When Cs3RbPu2Br9 (space group C2/m) is calculated with r2SCAN+rVV10, the magnetic moment per formula unit is 0.00 μB.
We ran r2SCAN+rVV10 on LaRhBi (space group Pnma) and found that its magnetic moment per formula unit is 0.00 μB.
When Cs3NbO4 (space group I-42m) is calculated with r2SCAN, the magnetic moment per formula unit is 0.00 μB.
When ZrSiS (zirconium silicon sulfide) (space group P4/nmm) is calculated with r2SCAN, the magnetic moment per formula unit is 0.00 μB.
When MnAu5Ag2 (space group I4/mmm) is calculated with r2SCAN+rVV10 (remark: other calculations of this phase find no net moment), the magnetic moment per formula unit is 4.55 μB.
When Fe10Ga5Si (space group Immm) is calculated with LDA (remark: another spin order may be lower), the magnetic moment per formula unit is 15.80 μB.
We ran r2SCAN on ThRu2SiP (space group P4/mmm) and found that its magnetic moment per formula unit is 0.00 μB.
When UCoGa (space group P-62m) is calculated with PBEsol+SOC, the magnetic moment per formula unit is 0.86 μB.
When MnNi4Pt (space group F-43m) is calculated with r2SCAN, the magnetic moment per formula unit is 6.74 μB.
When RbWBr6 (space group C2/c) is calculated with r2SCAN+U+rVV10, the magnetic moment per formula unit is 1.00 μB.
When Na2ZrF6 (space group P-1) is calculated with r2SCAN, the magnetic moment per formula unit is 0.00 μB.
When ZrAu2 (space group I4/mmm) is calculated with revTPSS, the magnetic moment per formula unit is 0.00 μB.